rutile SnO2 in P42/mnm, No. 136, N atom occupying an O lattice site neighboring a Sb atom occupying a Sn lattice site (N_O–Sb_Sn) / HSE06 (remark: N_O–Sb_Sn(+6) may not be converged; the host may rearrange around N_O–Sb_Sn(+6); shallow levels aren't counted) / highest stable charge state 6 e
MgO in Fm-3m, No. 225, Al atom occupying a Mg lattice site neighboring a Ti atom occupying a Mg lattice site (Al_Mg–Ti_Mg) / HSE06 (remark: shallow levels aren't counted) / highest stable charge state 3 e / minimum stable defect charge q 0 e
wurtzite BeO in P63mc, No. 186, F atom occupying an O lattice site neighboring a F atom occupying an O lattice site (F_O–F_O) / HSE06 (remark: shallow levels aren't counted) / highest stable charge state 2 e
Si2N2O in Cmc21, interstitial H / HSE06 (remark: shallow levels aren't counted) / highest stable charge state 1 e / minimum stable defect charge q -1 e
2H-WSe2 in P63/mmc, No. 194, Se vacancy (V_Se) / HSE06 (remark: shallow levels aren't counted) / highest stable charge state 0 e / minimum stable defect charge q -1 e
cubic InP in F-43m, No. 216, P antisite on the In site neighboring a Zn atom occupying an In lattice site (P_In–Zn_In) / HSE06 (remark: shallow levels aren't counted) / highest stable charge state 1 e / minimum stable defect charge q -1 e
HfO2 in Pca21, No. 29, Al atom occupying a Hf lattice site neighboring a Sc atom occupying a Hf lattice site (Al_Hf–Sc_Hf) / HSE06 (remark: the host may rearrange around Al_Hf–Sc_Hf(0); shallow levels aren't counted) / highest stable charge state 0 e
InGaZnO4 in P2/m, No. 10, Li atom occupying a Zn lattice site neighboring a Mg atom occupying a Zn lattice site (Li_Zn–Mg_Zn), chemically ordered alloy / HSE06 (remark: shallow levels aren't counted) / highest stable charge state 1 e / minimum stable defect charge q -1 e